Within r2SCAN, K₂Ca(CO₃)₂ (space group #166) is found to have a unit-cell volume (hexagonal axes, 33 atoms) of 450.8 Å³.
Within r2SCAN+rVV10, As₄S₃ (space group #11) is found to have a cell volume V of 372.7 Å³ and a number of atoms in the cell of 14.
Within BEEF-vdW, ScIn₂Se₄ (space group #166) is found to have a cell volume (hexagonal axes, Z = 3) of 623.4 Å³ and a volume per atom of 29.69 Å³.
TiVAl₂ (space group #139) was studied in r2SCAN, where its cell volume (8 atoms) equals 120.2 Å³ and its volume per atom equals 15.02 Å³.